F6 Ni3 O6 Sb4 in I-43m; GW (G0W0 from r2SCAN); calculated least direct gap: 3.54 eV; calculated band gap with spin-orbit coupling: 3.51 eV; quasiparticle weight at valence top: 0.69; quasiparticle weight at conduction bottom: 0.82
Na2BiInBr6 in R3; r2SCAN+rVV10; energy above hull: 62 meV/atom; cohesive energy: 2.81 eV/atom; density: 4.30 g/cm³; formation energy with spin-orbit coupling: -1.131 eV/atom
Cu1 La2 Pt3 Zn4 in P-4m2; r2SCAN; nearest neighbours (Cu–Zn): 2.49 Å; nearest neighbours (Pt–Zn): 2.49 Å; nearest neighbours (La–Pt): 3.20 Å
Ge1 S1 Se1 in P2₁/c, F_S, at the chemical potential limit most favorable to the defect; r2SCAN+rVV10 with HSE06 band edges; formation energy with Fermi level at valence band top (charge +1): -0.08 eV; formation energy with Fermi level at valence band top (charge 0): 1.30 eV; formation energy with Fermi level at valence band top (charge -1): 2.98 eV; formation energy with Fermi level at valence band top (charge -2): 5.65 eV; formation energy with Fermi level at valence band top (charge -3): 8.42 eV
Cd1 Cl5 K2 Rb1 in Immm; r2SCAN+rVV10 shifted to the HSE06 gap; refractive index at long wavelengths: 1.63; electronic permittivity: 2.64; refractive index at 589 nm: 1.65; birefringence at long wavelengths: 0.016; birefringence at 589 nm: 0.017; Abbe number: 42
β-(Al₀.₃₇₅Ga₀.₆₂₅)₂O₃/β-(In₀.₁₂₅Ga₀.₈₇₅)₂O₃ on a (−201) β-Al₀.₇₅In₀.₂₅GaO₃ substrate; a dielectric-dependent hybrid+SOC; electron barrier from the first layer into the second: -0.609 eV; calculated first layer's gap: 5.709 eV; calculated second layer's gap: 4.867 eV
Ba1 O7 Ti2 Zn2 in Imm2; r2SCAN; elastic constant (C11): 207 GPa; elastic constant (C12): 161 GPa; elastic constant (C13): 80.0 GPa; elastic constant (C22): 177 GPa; elastic constant (C23): 97.7 GPa; elastic constant (C33): 91.2 GPa
Co4 Ga2 Mg1 V1 in P4/mmm; PBEsol; magnetic moment: 0.1 μB/atom